{"formula": "delafossite AgScO2", "sg": "R-3m", "case": "Ag on Sc's site", "xc": "r2SCAN with HSE06 band edges", "emission linewidth at 300 K for hole capture by the -2 charge state [eV]": 0.55}
{"formula": "monoclinic IrRbO4", "sg": "C2/c", "xc": "r²SCAN", "hole effective mass along c [m_0]": 0.78, "hole eff. mass (b direction) [m_0]": 18, "mh* normal to the bc plane [m_0]": 31}